Computed values

According to r2SCAN+rVV10, C$_5$H$_6$NO$_7$V$_3$ (P2$_1$) has a net moment of 0.00 μB per atom.
According to r2SCAN+rVV10, U$_2$Tc (Cmmm) has a net moment of 0.07 μB per atom.
According to r²SCAN, Ti$_9$Se$_2$ (Pbam) has a net moment of 0.00 μB per atom.
According to LDA, MoRuIrO$_6$ (P$\bar{3}$m1) (P$\bar{3}$m1 ordering, 0% unlike pairs) has a net moment of 0.20 μB per atom.
According to r²SCAN, AgGa$_2$Ge$_2$As$_5$ (C2) has a net moment of 0.00 μB per atom.
At the r²SCAN level, MnIrZn$_4$ (Cmcm) shows a net moment of 0.00 μB per atom.
According to r²SCAN, Sr$_3$Lu$_4$O$_9$ (R3) has a net moment of 0.00 μB per atom.
According to r2SCAN+rVV10, EuSnI4 (P2/m) has a net moment of 1.17 μB per atom.